Within r2SCAN meta-GGA, CaY$_{2}$Zn$_{3}$ (P4/mmm, no. 123) is found to have a colour CIELAB (L*) of 74, a colour CIELAB (a*) of 5, a colour CIELAB (b*) of -1 and a colour CIELAB (C*) of 5.